r2SCAN gives TaSi (Immm) a colour CIELAB (L*) of 76, a colour CIELAB (a*) of 2, a colour CIELAB (b*) of 2 and a colour CIELAB (C*) of 3.
r2SCAN predicts that ZrNbSn (I4/mmm) has a colour CIELAB (L*) of 78, a colour CIELAB (a*) of 2, a colour CIELAB (b*) of 4 and a colour CIELAB (C*) of 4.
r2SCAN gives La2Pd2Cu3 (C2/m) a colour CIELAB (L*) of 77, a colour CIELAB (a*) of 3, a colour CIELAB (b*) of 6 and a colour CIELAB (C*) of 7.
r2SCAN predicts that Ca2Pt3Ge (R-3m) has a colour CIELAB (L*) of 83, a colour CIELAB (a*) of 0.00, a colour CIELAB (b*) of 4 and a colour CIELAB (C*) of 4.